Computed values

With DFT (r2SCAN), we obtain for Y12Pd6Al intermetallic (No. 204) a conventional cell volume of 983.8 Å³, a number of formula units Z of 2 and a volume per atom of 25.89 Å³.

Calculations on AgAu2Sn intermetallic (No. 216) with RPBE yield a conventional cell volume (Z = 4) of 327.9 Å³.

With HSE06+D3(BJ), we obtain for copper monoxide (No. 62) a conventional cell volume (Z = 4) of 77.38 Å³.

Calculations on TaNb3As2P2 (Cm) with N12 yield a conventional cell volume of 254.2 Å³ and a number of formula units Z of 2.

With DFT (PBEsol), we obtain for Nb3VO8 (Cmmm) a conventional cell volume of 270.2 Å³, a number of formula units Z of 2 and a volume per atom of 11.26 Å³.

Calculations on Ba3Ti4Nb4O21 (barium titanium niobium oxide) (No. 15) with DFT (r2SCAN) yield a conventional cell volume of 1672 Å³ and a number of formula units Z of 4.

With DFT (r2SCAN), we obtain for LiSrH2I (No. 63) a conventional cell volume of 401.2 Å³ and a number of atoms in the cell of 20.

With MACE-MPA-0 (a learned potential that was trained on PBE), at its own relaxed structure and not DFT's, we obtain for cubic dimagnesium silicide a conventional cell volume (12 atoms) of 255.2 Å³.

Calculations on Pb7PdAl16Se16S16 (No. 3) with HSEsol yield a conventional cell volume of 1334 Å³, a number of atoms in the cell of 56 and a volume per atom of 23.83 Å³.

Calculations on As2Sb2SeTe5 (No. 6) with PBE+D3(BJ) yield a conventional cell volume of 284.1 Å³ and a number of formula units Z of 1.

With MS2, we obtain for HfRhBi intermetallic (No. 216) a conventional cell volume (Z = 4) of 255.1 Å³.

Calculations on Ba2Pt4Sn3Ge (barium platinum tin germanide) (No. 115) with DFT (r2SCAN) yield a conventional cell volume of 235.4 Å³ and a number of atoms in the cell of 10.

Calculations on Ta5Cr intermetallic (No. 164) with MACE-MPA-0 (machine-learned potential) yield a conventional cell volume (6 atoms) of 102.0 Å³ and a volume per atom of 17.00 Å³.

With DFT (r2SCAN), we obtain for Ga2Al2BP5 (No. 8) a conventional cell volume (20 atoms) of 368.6 Å³.

Calculations on Sc3V3Bi2 intermetallic (No. 38) with PET-OMat-S (machine-learned potential) yield a conventional cell volume of 325.8 Å³ and a number of atoms in the cell of 16.

With hybrid DFT (HSE06), we obtain for WNi5Al4 (P4/mmm) a conventional cell volume of 119.5 Å³ and a number of formula units Z of 1.

With DFT (r2SCAN), we obtain for Sr3Mg2Ag4 intermetallic (No. 12) a conventional cell volume (Z = 2) of 504.4 Å³ and a volume per atom of 28.02 Å³.

With DFT (PBEsol), we obtain for ZnIn2O4 (Cmcm) a conventional cell volume (Z = 4) of 326.6 Å³.

Calculations on rocksalt calcium monotelluride (No. 225) with DFT (r2SCAN) yield a conventional cell volume (8 atoms) of 259.9 Å³ and a volume per atom of 32.49 Å³.

Calculations on LaOsGe3 (I4mm) with DFT (r2SCAN) yield a conventional cell volume (Z = 2) of 201.7 Å³.

With DFT (r2SCAN), we obtain for CaHf4N6 (Cmcm) a conventional cell volume (Z = 4) of 556.6 Å³.

Calculations on CuBiSCl2 (Cmcm) with MACE-MPA-0+D3(BJ) (machine-learned potential) yield a conventional cell volume of 429.0 Å³ and a number of atoms in the cell of 20.

Calculations on NaLaHf2O6 (sodium lanthanum hafnium oxide) (No. 121) with DFT (PBEsol) yield a conventional cell volume of 261.3 Å³, a number of formula units Z of 2 and a volume per atom of 13.06 Å³.

With rigid-ion Morse (force field), we obtain for ScZnAlO4 (R3m) a conventional cell volume (hexagonal axes) of 223.7 Å³ and a number of atoms in the cell of 21.